Simulation summary

AgAl6Pd5 [P2/m] by DFT (r2SCAN) -> average volume per atom 14.5 Å³/atom
Lu3Se4 [C2/m] by r2SCAN+rVV10 -> average volume per atom 24.8 Å³/atom